Computed values

TiWS2Te2 (P-6m2); DFT (LDA); net magnetic moment μ: 0.0 μ_B/atom
MnGeS3 (P2_1/c); r2SCAN+rVV10; net magnetic moment μ: 0.0 μ_B/atom
BaSnF6 (F-43m); DFT (r2SCAN); net magnetic moment μ: 0.0 μ_B/atom
GdAsO4 (I4_1/amd); HISS; net magnetic moment μ: 1.2 μ_B/atom
Fe4CoIn5 (P4/mmm); DFT-PBEsol (remark: doubtful); net magnetic moment μ: 0.7 μ_B/atom
Pt7Ni4 (P-1), -2% isotropic strain within the (010) plane; DFT (r2SCAN); net magnetic moment μ: 0.5 μ_B/atom
BiSc3S6 (P2_1/m); hybrid DFT (HSE06); net magnetic moment μ: 0.0 μ_B/atom
Ga2TaNb3O12 (Cm); DFT (r2SCAN); net magnetic moment μ: 0.0 μ_B/atom
pyrite-type MgTe2 (Pa-3); hybrid DFT (HSE06); net magnetic moment μ: 0.0 μ_B/atom
Ta2Mn3Al (Cmmm), +2.4% (001) biaxial strain, out-of-plane dimension fixed; DFT-PBEsol; net magnetic moment μ: 0.3 μ_B/atom
VH4O2Br2 (C2/m); PBEsol+SOC (remark: not the ground state); net magnetic moment μ: 0.3 μ_B/atom
Cu3Au-type ScIr3; DFT (r2SCAN); net magnetic moment μ: 0.0 μ_B/atom
TaFe (Pm-3m), (110) facet, film 10.7 angstroms in thickness; HISS; net magnetic moment μ: 0.5 μ_B/atom
melilite-type Ca2ZnSi2O7; DFT (r2SCAN); net magnetic moment μ: 0.0 μ_B/atom
La2CeAlBr3 (P4/mmm); r2SCAN+rVV10; net magnetic moment μ: 0.0 μ_B/atom
CaNi2Ga2, (100) film, about 8 Å thick, with Eu for the outermost Ca; DFT-PBEsol; net magnetic moment μ: 0.7 μ_B/atom